Computed values

1. N<sub>2</sub>S<sub>3</sub>O<sub>2</sub> (C2/c, monoclinic): r2SCAN+rVV10 hull distance 309 meV/atom, cohesive energy (E<sub>coh</sub>) 3.66 eV/atom, D<sub>calc</sub> 2.23 g/cm3